Calculated properties

r²SCAN run on rhombohedral NaTi(CN2)2 (10-11) [R-3m] finished: surface energy σ = 0.54 J m-2
r2SCAN+U+rVV10 run on trigonal KAgFe2Cl8 [P-3m1] finished: average volume per atom = 30.8 Å3/atom
HSE06 run on tetragonal ZrNb2Cd [P4_2/mmc] finished: formation energy per atom = 0.15 eV/atom
GGA-PBEsol run on monoclinic RbK2NaI4 [P2/m] (remark: without LO-TO splitting) finished: highest phonon wavenumber at q = 0 (without LO–TO splitting) = 131 cm⁻¹
HSE06 run on Sr2CeYCu2RuO10 [I4mm] finished: theoretical direct gap Eg^dir = 1.25 eV
r²SCAN run on MgNiPt2 [I4/mmm] finished: average QTAIM atomic volume of Mg = 4.8 Å^3, average QTAIM atomic volume of Ni = 11.6 Å^3, average QTAIM atomic volume of Pt = 20.3 Å^3
r2SCAN+rVV10 shifted to the HSE06 gap run on C12H10CdN2O4 [I4122] finished: n⊥c (λ = 589 nm) = 1.85, n (E ∥ c, λ = 589 nm) = 1.58
B3LYP run on tetragonal AuAlTe2 [I-42d] finished: theoretical bandgap = 1.24 eV
r2SCAN+rVV10 run on triclinic C18H18Cl2N2O2 [P-1], -3% biaxial (010) strain at constant perpendicular cell length finished: me* = 2.56 m_e
r²SCAN run on monoclinic La2RhCu [P2_1/m] finished: formation energy per atom = -0.49 eV/atom
r2SCAN+rVV10 run on triclinic KTe2F9 [P-1] finished: stiffness matrix element C24 = 2.1 GPa, stiffness matrix element C25 = -0.4 GPa, stiffness matrix element C26 = -1.7 GPa, stiffness matrix element C34 = 3.6 GPa, stiffness matrix element C35 = 3.0 GPa, stiffness matrix element C36 = 1.3 GPa
r²SCAN run on orthorhombic Sc3Pd2Ga9 [Immm] finished: average volume per atom = 16.7 Å3/atom